1. ZrMoO5 (C2/c, No. 15): DFT-r2SCAN conduction-band effective mass 1.30 m_e
2. cubic AlP(110)/hexagonal LiO(11-20) heterostructure: r2SCAN+rVV10 with HSE06 band edges valence band lineup (AlP measured from LiO) 1.86 eV, conduction band lineup (AlP measured from LiO) -0.23 eV
3. C11H16O8 (P21, No. 4): r2SCAN+rVV10 electron density-of-states effective mass 9.7 m_e, conduction-band effective DOS at room temperature 7.6e+20 cm⁻³, energy separation to the next conduction band 0.00 eV, effective mass (holes) 6.8 m_e, valence-band density-of-states effective mass 5.1 m_e, effective density of states for holes at room temperature 2.9e+20 cm⁻³
4. tetragonal HfO2(001)/hexagonal BN(0001) heterostructure: r2SCAN+rVV10 with HSE06 band edges valence band lineup (HfO2 measured from BN) -2.25 eV, conduction band lineup (HfO2 measured from BN) -1.47 eV